Cu3AlNi2 (P3m1)
functional: DFT-PBEsol
cell volume V: 68.87 Å³
number of atoms in the cell: 6

2H graphite (C)
functional: BEEF-vdW
cell volume V: 38.96 Å³
number of atoms in the cell: 4

MgNbOsGa (F$\bar{4}$3m, #216)
functional: MACE-MPA-0 (machine-learned potential)
cell volume V (Z = 4): 251.6 Å³
volume per atom: 15.73 Å³

K$_2$AuBiI$_6$ (Fm$\bar{3}$m, #225)
functional: PET-OMAD-S (machine-learned potential)
cell volume V (Z = 4): 1653 Å³

Ba$_{24}$CoSn$_7$O$_{40}$ (I$\bar{4}$, #82)
functional: DFT (r2SCAN)
cell volume V: 2724 Å³
number of formula units Z: 2
volume per atom: 18.92 Å³

inverse spinel Cd$_2$SnO$_4$ (Imma, #74)
functional: DFT (LDA)
cell volume V (28 atoms): 383.0 Å³
volume per atom: 13.68 Å³

CuBe$_2$GaSe$_4$ (I$\bar{4}$, #82)
functional: DFT (r2SCAN)
cell volume V: 309.1 Å³
number of formula units Z: 2

6H-Ba$_3$ZnSb$_2$O$_9$
functional: revPBE+D3
cell volume V: 436.8 Å³
number of atoms in the cell: 30

C$_{14}$H$_{22}$ (P2$_1$/c, #14)
functional: r2SCAN+rVV10
cell volume V (Z = 2): 574.6 Å³
volume per atom: 7.980 Å³

LaSb2O4I (P4/mmm)
functional: r2SCAN+D3(BJ)-ATM
cell volume V (8 atoms): 145.8 Å³
volume per atom: 18.22 Å³

Pb$_3$MgS$_2$Se$_2$ (R$\bar{3}$m, #166)
functional: hybrid DFT (HSE06)
cell volume V (hexagonal axes): 614.3 Å³
number of formula units Z: 3

Cr2Mn4Ga3N3 (C2/c)
functional: DFT (r2SCAN)
cell volume V: 577.0 Å³
number of atoms in the cell: 48

BaSrZnWO$_6$ (F$\bar{4}$3m, #216)
functional: DFT (LDA)
cell volume V: 501.0 Å³
number of atoms in the cell: 40
volume per atom: 12.53 Å³

simple cubic Bi
functional: WC
cell volume V: 33.58 Å³
number of atoms in the cell: 1
volume per atom: 33.58 Å³

MgO (Fm-3m)
functional: DFT (LDA)
cell volume V (Z = 4): 73.27 Å³
volume per atom: 9.159 Å³

CaMnF6 (R-3)
functional: SevenNet-l3i5 (machine-learned potential)
cell volume V (hexagonal axes): 399.7 Å³
number of atoms in the cell: 24

C$_{42}$F$_{28}$ (P$\bar{1}$, #2)
functional: SevenNet-0+D3(BJ) (machine-learned potential)
remark: doubtful: it relaxed to a cell whose proportions differ from the given one's by over 8%
cell volume V: 860.1 Å³
number of formula units Z: 1

BaPbHgO$_2$I$_2$ (Cm, #8)
functional: r2SCAN+rVV10
cell volume V: 380.9 Å³
number of formula units Z: 2

Sr$_2$FeUO$_6$ (P2$_1$/c, #14)
functional: r2SCAN+U
cell volume V (Z = 2): 275.8 Å³

rock-salt TaC (Fm-3m)
functional: DFT (r2SCAN)
cell volume V (8 atoms): 89.17 Å³
volume per atom: 11.15 Å³

K$_7$Ba$_5$Cu$_7$O$_{12}$ (Cm, #8)
functional: hybrid DFT (HSE06)
cell volume V (62 atoms): 1231 Å³

In$_2$PAs (Pmn2$_1$, #31)
functional: DFT (r2SCAN)
cell volume V: 216.6 Å³
number of formula units Z: 2
volume per atom: 27.08 Å³

LiCa$_2$AsO (P4/mmm, #123)
functional: MACE-MPA-0 (machine-learned potential)
cell volume V (Z = 1): 91.30 Å³

Mg$_2$ZnS$_2$Se (Cm, #8)
functional: DFT (LDA)
cell volume V (12 atoms): 262.2 Å³

Ca$_2$Nb$_2$O$_7$ (P2$_1$, #4)
functional: r2SCAN+D3(BJ)-ATM
cell volume V (Z = 4): 554.9 Å³

RbAgH$_2$Br$_4$ (I222, #23)
functional: PBEsol+D3
cell volume V (16 atoms): 410.5 Å³
volume per atom: 25.66 Å³

Nd$_3$CuSnS$_7$ (P6$_3$, #173)
functional: DFT (r2SCAN)
cell volume V: 548.4 Å³
number of formula units Z: 2
volume per atom: 22.85 Å³

Ta$_4$VGe$_3$B (Cmcm, #63)
functional: DFT-PBE
cell volume V (36 atoms): 541.8 Å³

HgBr (Fm$\bar{3}$m, #225)
functional: DFT (LDA)
cell volume V (8 atoms): 212.5 Å³

PbZnO$_2$ (P4mm, #99)
functional: rVV10
cell volume V: 66.34 Å³
number of atoms in the cell: 4
volume per atom: 16.58 Å³

RbNaAu (P4/nmm)
functional: DFT (r2SCAN)
cell volume V (Z = 2): 204.1 Å³
volume per atom: 34.01 Å³

LaGa$_6$ (P4/nbm, #125)
functional: DFT (r2SCAN)
cell volume V: 284.5 Å³
number of formula units Z: 2